DFT results

r²SCAN+rVV10 predicts that Pm-3m RuAl(100) on C2/m Ga2O3(100) (remark: this method failed a lab check: work of separation) has an interface separation energy of 2.27 J m⁻².
r²SCAN+rVV10 predicts that BaAg$_5$(10-10) covered by NbPd$_3$(101) has an interface separation energy of 3.04 J m⁻², a minimum interfacial distance of 2.63 Å and a contact potential difference (CPD) of 0.39 eV.
r²SCAN+rVV10 predicts that ZrSi$_2$(001) covered by Sr(0001) has an interface separation energy of 1.52 J m⁻², a minimum interfacial distance of 2.91 Å and a contact potential difference (CPD) of -1.58 eV.
r²SCAN+rVV10 gives R-3m Bi(0001) on P63/mmc Ta3AlC2(0001) an interface separation energy of 1.74 J m⁻², a minimum interfacial distance of 2.77 Å and a contact potential difference (CPD) of -0.813 eV.
r²SCAN+rVV10 predicts that AgCu$_2$PS$_4$(110) covered by SrMg(111) (remark: this method failed a lab check: work of separation) has an interface separation energy of 1.86 J m⁻².
r²SCAN+rVV10 predicts that ZnSe$_2$(100) covered by NdMg$_2$(100) (remark: this method failed a lab check: work of separation) has an interface separation energy of 3.57 J m⁻².
r²SCAN+rVV10 gives the TaN-terminated Ta$_2$N(10−11) (ε-Fe2N type)–Pd(111) interface (remark: this method failed its lab check) a work of interfacial separation per unit area of 3.50 J m⁻² and an effective work of adhesion min(W$_{sep}$, 2γ_metal) of 3.50 J m⁻².
r²SCAN+rVV10 predicts that TlBiTe$_2$(0001) covered by Mg$_3$Sb$_2$(0001) has an interface separation energy of 0.664 J m⁻², a minimum interfacial distance of 2.81 Å and a dipole-induced potential shift at the interface of -0.497 eV.
r²SCAN+rVV10 gives BiSe$_2$(100) covered by CaCl$_2$(010) an interface separation energy of 0.446 J m⁻², a minimum interfacial distance of 2.82 Å and a dipole-induced potential shift at the interface of 0.601 eV.
r²SCAN+rVV10 predicts that MgGeAs$_2$(001) covered by Pd$_4$Se(001) (remark: this method failed a lab check: work of separation) has an interface separation energy of 2.85 J m⁻².
r²SCAN+rVV10 predicts that InBr(010) covered by ScAl$_3$(100) (remark: this method failed a lab check: work of separation) has an interface separation energy of 0.67 J m⁻².
r²SCAN+rVV10 gives Fm-3m Pt(111) on R3m MoS2(0001) (remark: this method failed a lab check: work of separation) an interface separation energy of 1.05 J m⁻².
r²SCAN+rVV10 predicts that Fd-3m SrPd2(111) on P-3m1 HfSe2(0001) (remark: this method failed a lab check: work of separation) has an interface separation energy of 1.24 J m⁻².
r²SCAN+rVV10 gives I41/a CaWO4(001) on 4H SiC(11-20) an interface separation energy of 2.27 J m⁻², a minimum interfacial distance of 1.68 Å and a dipole-induced potential shift at the interface of -0.709 eV.
r²SCAN+rVV10 predicts that MnBi(10-10) covered by In(101) has an interface separation energy of 0.97 J m⁻², a minimum interfacial distance of 2.87 Å and a contact potential difference (CPD) of -0.44 eV.
r²SCAN+rVV10 gives monoclinic ZrO$_2$(11-1) covered by Co$_2$AlSi$_2$(11-20) (remark: this method failed a lab check: work of separation) an interface separation energy of 1.24 J m⁻².
r²SCAN+rVV10 gives P-3m1 La2O3(0001) on Fm-3m PbTe(100) an interface separation energy of 0.501 J m⁻², a minimum interfacial distance of 2.44 Å and a dipole-induced potential shift at the interface of -0.355 eV.
r²SCAN+rVV10 predicts that TiSi$_2$(010) [Fddd] covered by Ti$_4$O$_5$(101) has an interface separation energy of 2.97 J m⁻², a minimum interfacial distance of 2.24 Å and a contact potential difference (CPD) of -0.988 eV.
r²SCAN+rVV10 predicts that R-3 ZnTiO3(10-14) on I-42d CuGaS2(110) has an interface separation energy of 0.946 J m⁻², a minimum interfacial distance of 1.88 Å and a dipole-induced potential shift at the interface of -0.452 eV.
r²SCAN+rVV10 gives hexagonal CdSe(10-10) covered by CsF(100) an interface separation energy of 0.390 J m⁻², a minimum interfacial distance of 2.19 Å and a dipole-induced potential shift at the interface of -2.15 eV.
r²SCAN+rVV10 gives SrF$_2$(111) covered by Cu$_2$HgSiTe$_4$(110) an interface separation energy of 0.228 J m⁻², a minimum interfacial distance of 2.02 Å and a dipole-induced potential shift at the interface of 0.924 eV.
r²SCAN+rVV10 predicts that P-3m1 SnSe2(0001) on P63/mmc BaAgP(0001) has an interface separation energy of 0.832 J m⁻², a minimum interfacial distance of 3.12 Å and a dipole-induced potential shift at the interface of 3.68 eV.
r²SCAN+rVV10 predicts that MoSe$_2$(0001) covered by GaAs(110) has an interface separation energy of 0.260 J m⁻², a minimum interfacial distance of 3.51 Å and a dipole-induced potential shift at the interface of -0.0403 eV.
r²SCAN+rVV10 gives SrWO$_4$(112) covered by MgS(100), fit 2 an interface separation energy of 0.763 J m⁻², a minimum interfacial distance of 1.95 Å and a dipole-induced potential shift at the interface of 0.426 eV.
r²SCAN+rVV10 predicts that cubic GaN(100) covered by Cu$_2$CdSnTe$_4$(001) has an interface separation energy of 2.08 J m⁻², a minimum interfacial distance of 1.85 Å and a dipole-induced potential shift at the interface of -1.96 eV.
r²SCAN+rVV10 predicts that AgMg(110) on Al-ended AlB2(10−14) (aluminium diboride structure) (remark: this method failed its lab check) has a work of interfacial separation per unit area of 2.01 J m⁻² and an effective work of adhesion min(W$_{sep}$, 2γ_metal) of 2.01 J m⁻².
r²SCAN+rVV10 gives a stack of two ZrI$_2$ monolayers a separation work of 0.24 J m⁻², a shear stiffness of 8.4 GPa/nm and a vertical gap between the layers' outermost atomic centres of 3.115 Å.
r²SCAN+rVV10 predicts that TiO$_2$(100) [P4$_2$/mnm] covered by KLaS$_2$(10-14) has an interface separation energy of 0.712 J m⁻², a minimum interfacial distance of 2.34 Å and a dipole-induced potential shift at the interface of -1.34 eV.
r²SCAN+rVV10 gives the Li$_2$O(111) (antifluorite type)–Rh(001) interface (remark: this method failed a lab check: a work of adhesion's change between two substrates) a work of interfacial separation per unit area of 1.06 J m⁻², an effective work of adhesion min(W$_{sep}$, 2γ_metal) of 1.06 J m⁻² and a contact angle of 131 deg.
r²SCAN+rVV10 predicts that PbS(111) covered by InGaZnO$_4$(11-20) has an interface separation energy of 0.50 J m⁻², a minimum interfacial distance of 2.32 Å and a dipole-induced potential shift at the interface of 0.73 eV.
r²SCAN+rVV10 gives AgSbF$_6$(110) covered by Ti$_2$AlC(0001) (remark: this method failed a lab check: work of separation) an interface separation energy of 5.25 J m⁻².
r²SCAN+rVV10 predicts that Pnma SrIn2O4(001) on F-43m BAs(110) has an interface separation energy of 1.79 J m⁻², a minimum interfacial distance of 1.46 Å and a dipole-induced potential shift at the interface of -2.16 eV.